{"compound": "AgCuAl4", "space_group": "P4/mcc", "method": "r2SCAN", "cell volume [Å³]": 191.1, "number of formula units Z": 2}
{"compound": "Ba4Pt", "space_group": "Pm-3m", "method": "PBEsol", "cell volume (Z = 1) [Å³]": 242.0}
{"compound": "VCrB4", "space_group": "R3m, no. 160", "method": "r2SCAN", "cell volume (hexagonal axes, Z = 3) [Å³]": 144.9}
{"compound": "CaNi2PtAl2", "space_group": "Cmmm, no. 65", "method": "PBEsol", "cell volume [Å³]": 185.9, "number of atoms in the cell": 12}
{"compound": "La3AsO", "space_group": "Pm-3m, no. 221", "method": "r2SCAN+rVV10", "cell volume (5 atoms) [Å³]": 118.5, "volume per atom [Å³]": 23.70}
{"compound": "PtCu", "space_group": "P4mm, no. 99", "method": "PET-OMat-S (machine-learned potential)", "cell volume [Å³]": 82.59, "number of atoms in the cell": 6}
{"compound": "V6Mn4CoPd", "space_group": "I4/mmm", "method": "r2SCAN", "remark": "doubtful", "cell volume (Z = 2) [Å³]": 324.6, "volume per atom [Å³]": 13.52}
{"compound": "Cs2IBr3F2", "space_group": "I4mm, no. 107", "method": "PET-MAD-S 1.6 (machine-learned potential)", "cell volume (16 atoms) [Å³]": 559.4}
{"compound": "Pb4Se3Te", "space_group": "Cmmm", "method": "revM06", "cell volume [Å³]": 499.8, "number of formula units Z": 2}
{"compound": "VPdAu2", "space_group": "P21/m", "method": "r2SCAN", "cell volume [Å³]": 129.1, "number of atoms in the cell": 8}
{"compound": "Zr5Co", "space_group": "Cmmm", "method": "PBEsol", "cell volume [Å³]": 239.9, "number of atoms in the cell": 12}
{"compound": "Cd2B2O5", "space_group": "P-1", "method": "PBE", "cell volume [Å³]": 220.6, "number of atoms in the cell": 18}
{"compound": "Nd2FeIrO6", "space_group": "P4/mmm", "method": "PBEsol", "cell volume [Å³]": 116.8, "number of formula units Z": 1}
{"compound": "ZrRuNiSi2", "space_group": "I-4m2, no. 119", "method": "SevenNet-0 (machine-learned potential)", "cell volume (10 atoms) [Å³]": 148.2}
{"compound": "W6RuCo", "space_group": "Pm-3, no. 200", "method": "r2SCAN", "cell volume [Å³]": 120.2, "number of formula units Z": 1}
{"compound": "orpiment (As2S3)", "method": "optB86b-vdW", "cell volume [Å³]": 457.2, "number of atoms in the cell": 20, "volume per atom [Å³]": 22.86}
{"compound": "U3As4", "space_group": "I-43d, no. 220", "method": "PET-OMat-S (machine-learned potential)", "cell volume (28 atoms) [Å³]": 612.7}
{"compound": "YCoGa2", "space_group": "Cmmm, no. 65", "method": "r2SCAN", "cell volume (16 atoms) [Å³]": 283.4}
{"compound": "BaPtZn", "space_group": "Cmcm, no. 63", "method": "PBEsol", "cell volume [Å³]": 300.5, "number of atoms in the cell": 12, "volume per atom [Å³]": 25.04}
{"compound": "Sr3V2O6", "space_group": "I4/mmm, no. 139", "method": "r2SCAN+rVV10", "cell volume [Å³]": 295.9, "number of formula units Z": 2, "volume per atom [Å³]": 13.45}
{"compound": "half-Heusler TiPtGe", "method": "HSEsol", "cell volume (12 atoms) [Å³]": 204.1}
{"compound": "Au5SnAs2", "space_group": "Immm, no. 71", "method": "HSE12s", "cell volume [Å³]": 318.6, "number of atoms in the cell": 16, "volume per atom [Å³]": 19.91}
{"compound": "KNiPaS4", "space_group": "P-1, no. 2", "method": "r2SCAN", "cell volume [Å³]": 343.1, "number of formula units Z": 2}
{"compound": "rock-salt CdTe", "space_group": "Fm-3m, no. 225", "method": "SCAN", "cell volume [Å³]": 220.5, "number of atoms in the cell": 8}
{"compound": "WRh6Zn5", "space_group": "Cmmm, no. 65", "method": "r2SCAN", "cell volume [Å³]": 326.2, "number of atoms in the cell": 24}
{"compound": "Mn8FeNi3As4", "space_group": "P-43m", "method": "PBEsol", "cell volume [Å³]": 184.3, "number of atoms in the cell": 16}
{"compound": "NiPd3In4", "space_group": "Im-3m, no. 229", "method": "LDA", "cell volume [Å³]": 257.4, "number of formula units Z": 2, "volume per atom [Å³]": 16.09}
{"compound": "Cd4ZnSe5", "space_group": "I-4m2, no. 119", "method": "r2SCAN+rVV10", "cell volume [Å³]": 542.2, "number of formula units Z": 2, "volume per atom [Å³]": 27.11}
{"compound": "rhombohedral Ni3C", "method": "r2SCAN", "cell volume (hexagonal axes, 24 atoms) [Å³]": 230.0}
{"compound": "LaBiCu2O2Te2", "space_group": "P4mm, no. 99", "method": "PBEsol", "cell volume (Z = 1) [Å³]": 154.8, "volume per atom [Å³]": 19.35}
{"compound": "Sc6Ir5Pt", "space_group": "Cmmm", "method": "PBEsol", "cell volume [Å³]": 393.2, "number of formula units Z": 2}
{"compound": "Ge2Si", "space_group": "C2/m, no. 12", "method": "PBE", "cell volume [Å³]": 272.0, "number of formula units Z": 4, "volume per atom [Å³]": 22.67}